DFT results

We ran r2SCAN on Bi6AmO12 (R-3) and found that its magnetic moment is 3.00 μB/formula unit. We ran PBE on Mo6Co4Ni2C (Fd-3m) and found that its total magnetic moment is 0.00 μB per formula unit. When Y3FeSn3 (C2/m) is calculated with r2SCAN, the magnetic moment per formula unit is 0.00 μB. When Ba2CrVO6 (Fm-3m) is calculated with r2SCAN, the net moment per formula unit is 0.00 μB. When Rb3Li2Zn2Te7 (C2/m) is calculated with r²SCAN+rVV10, the net moment is 0.00 μB/formula unit. When ThOTe (thorium oxytelluride) (P4/nmm) is calculated with r²SCANh, the total magnetic moment is 0.00 μB per formula unit. We ran r2SCAN on BeV2SiO8 (P-4) and found that its magnetic moment is 0.00 μB/formula unit. We ran LDA+U on layered perovskite potassium tetrafluoromanganate(II) (remark: other calculations of this phase find no net moment) and found that its total magnetic moment is 5.00 μB/formula unit.